Calculated properties

Formula  Symmetry  Case  Theory  Result
BaMgAg2Al  I-4m2  uniaxial strain ∥ [110]: -1%  r2SCAN  mean transverse normal strain 0.397 %
junction between ZnMgS (Zn content 50%) and Zn0.875Cd0.125S0.625Te0.375, (110) orientation, at the in-plane lattice constant of Zn0.5Mg0.5S  -  -  HSE06 with spin–orbit coupling  Ec(second layer) - Ec(first layer) -0.174 eV; Ev(first layer) - Ev(second layer) -1.673 eV; calculated energy gap of the first layer 3.880 eV; calculated energy gap of the second layer 2.033 eV